We ran r²SCAN+rVV10 on WMo3Te2Se6 in P-6m2 and found that its field gradient Vzz (W) is -11.2 ×10²¹ V/m², its field gradient's asymmetry (W) is 0.00, its field gradient Vzz (Te) is -14.3 ×10²¹ V/m² and its field gradient's asymmetry (Te) is 0.00. When Cu3Ga3Rh in P6_3/m is calculated with DFT-r2SCAN, the field gradient Vzz (Rh) is 2.04 ×10²¹ V/m², the field gradient's asymmetry (Rh) is 0.00, the field gradient Vzz (Cu) is 1.50 ×10²¹ V/m², the field gradient's asymmetry (Cu) is 0.89, the quadrupole coupling size (Cu) is 7.97 MHz and the highest NQR line (Cu) is 4.48 MHz. When Co2MgV in P4/mmm is calculated with DFT-r2SCAN, the field gradient Vzz (Mg) is -0.68 ×10²¹ V/m², the field gradient's asymmetry (Mg) is 0.00, the quadrupole coupling size (Mg) is 3.29 MHz, the highest NQR line (Mg) is 0.987 MHz, the field gradient Vzz (V) is 1.94 ×10²¹ V/m² and the field gradient's asymmetry (V) is 0.00. When RbK3Na2As2 in P3m1 is calculated with r²SCAN+rVV10, the field gradient Vzz (Rb) is -2.09 ×10²¹ V/m², the field gradient's asymmetry (Rb) is 0.00, the quadrupole coupling size (Rb) is 6.76 MHz and the highest NQR line (Rb) is 3.38 MHz. We ran DFT-r2SCAN on CoMn2Te4 in C2/m and found that its field gradient Vzz (Co) is 0.80 ×10²¹ V/m², its field gradient's asymmetry (Co) is 0.27, its quadrupole coupling size (Co) is 8.15 MHz, its highest NQR line (Co) is 1.73 MHz, its field gradient Vzz (Mn) is -0.54 ×10²¹ V/m² and its field gradient's asymmetry (Mn) is 0.36. We ran r²SCAN+rVV10 on C12H14I2N2O8 in P-1 and found that its field gradient Vzz (N) is -2.16 ×10²¹ V/m², its field gradient's asymmetry (N) is 0.21, its quadrupole coupling size (N) is 1.07 MHz, its highest NQR line (N) is 0.857 MHz, its field gradient Vzz (I) is 0.85 ×10²¹ V/m² and its field gradient's asymmetry (I) is 0.88. When SrGaSbO in P63mc is calculated with DFT-r2SCAN, the field gradient Vzz (O) is 6.14 ×10²¹ V/m², the field gradient's asymmetry (O) is 0.00, the quadrupole coupling size (O) is 3.80 MHz and the highest NQR line (O) is 1.14 MHz. We ran DFT-r2SCAN on RbAmO2 in P63/mmc and found that its field gradient Vzz (Rb) is -10.4 ×10²¹ V/m², its field gradient's asymmetry (Rb) is 0.00, its quadrupole coupling size (Rb) is 33.5 MHz, its highest NQR line (Rb) is 16.7 MHz, its field gradient Vzz (O) is 1.22 ×10²¹ V/m² and its field gradient's asymmetry (O) is 0.00. When CuO8W2Y in P2/c is calculated with DFT-r2SCAN, the field gradient Vzz (W) is 22.2 ×10²¹ V/m² and the field gradient's asymmetry (W) is 0.89. We ran DFT-r2SCAN on MgRuY2 in Pnma and found that its field gradient Vzz (Ru) is -7.80 ×10²¹ V/m², its field gradient's asymmetry (Ru) is 0.03, its quadrupole coupling size (Ru) is 86.8 MHz and its highest NQR line (Ru) is 26.0 MHz. When C6H2Br2ClF in P2_1/c is calculated with r²SCAN+rVV10, the field gradient Vzz (Cl) is 37.3 ×10²¹ V/m², the field gradient's asymmetry (Cl) is 0.15, the quadrupole coupling size (Cl) is 73.6 MHz, the highest NQR line (Cl) is 37.0 MHz, the field gradient Vzz (F) is 27.8 ×10²¹ V/m² and the field gradient's asymmetry (F) is 0.19. When AgBi4La2 in P-4m2 is calculated with r²SCAN+rVV10, the field gradient Vzz (La) is 2.40 ×10²¹ V/m², the field gradient's asymmetry (La) is 0.42, the quadrupole coupling size (La) is 11.9 MHz, the highest NQR line (La) is 2.51 MHz, the field gradient Vzz (Ag) is 1.81 ×10²¹ V/m² and the field gradient's asymmetry (Ag) is 0.00.